r²SCAN predicts that Ta8Co3C (P422) has a formation enthalpy of -0.1 eV/atom. r²SCAN gives Ca2Pd2Al (C2/c) a formation enthalpy of -0.8 eV/atom. r2SCAN+rVV10 predicts that C12H11NO4 (P-1) has a formation enthalpy of -0.3 eV/atom. TM predicts that TlTaF6 (R-3) has a formation enthalpy of -2.9 eV/atom.